Computed values

## MnPtSb6 (C2/m, No. 12)
r²SCAN+rVV10 results
N(E_F) including spin-orbit coupling: 0.38 per eV per atom

## TiMn2Pt (P4/mmm, No. 123)
r²SCAN results
N(E_F) including spin-orbit coupling: 0.51 per eV per atom
cohesive energy with SOC: 4.62 eV atom⁻¹

## CsCu2Sc3Te6 (C2/m, No. 12)
r²SCAN+rVV10 results
average Bader volume of Cs: 39.2 Å³
average Bader volume of Cu: 15.1 Å³
average Bader volume of Sc: 11.6 Å³
average Bader volume of Te: 40.6 Å³

## Ti3TaCo2 (P4/mmm, No. 123)
r²SCAN results
shear modulus G: 73.2 GPa
Young's modulus E: 190 GPa
Poisson's ratio σ: 0.30
density ρ: 8.30 g/cm3
bulk modulus: 159 GPa
Ranganathan–Ostoja-Starzewski anisotropy index: 0.47

## Ca2ZrO4 (Pbam, No. 55), H_i
DD-RSH-CAM results
(+1/-1) CTL above the VBM: 4.68 eV
(+1/-1) CTL below the CBM: 2.27 eV

## WO3(001) (monoclinic tungsten trioxide structure) with a Pd(111) overlayer
r²SCAN+rVV10 with HSE06 band edges results
n-type SBH: 0.35 eV

## La3BiS6 (R-3, No. 148)
r²SCAN+rVV10 shifted to the HSE06 gap results
static refractive index n(0): 2.51
ε_inf: 6.32
index of refraction at 589 nm: 2.70
long-wavelength birefringence: 0.058
optical anisotropy Δn (589 nm): 0.074
reciprocal dispersive power: 10

## SnVS4 (P-3m1, No. 164)
HISS results
largest local magnetic moment (spin contribution): 1.140 μ_B